Computed values

Compound & Space group & Method & Magnetic moment [μB/atom] \\
\hline
AlCa6SbO2 & Fm-3m, No. 225 & r2SCAN & 0.0 \\
PClF2 & P21/m, No. 11 & r2SCAN+rVV10 & 0.0 \\
Cs2Si2S5 & C2, No. 5 & r2SCAN+rVV10 & 0.0 \\
GeB2O5H2 & Cm, No. 8 & r2SCAN & 0.0 \\
Al2TlAsO6 & P312, No. 149 & r2SCAN & 0.0 \\
La2Pb2O7 & Fd-3m, No. 227 & r2SCAN & 0.0 \\
Cs2VSb2 & Ibam & r2SCAN+rVV10 & 0.0 \\
Cu2Ir3Ac & P6/mmm, No. 191 & PBE & 0.0 \\